Calculated properties

compound & space group & functional & volume of the conventional unit cell [Å³] & number of atoms in the cell \\
\hline
CePPd & P6₃/mmc, No. 194 & PET-OMat-S (machine-learned potential) & 120.7 & 6 \\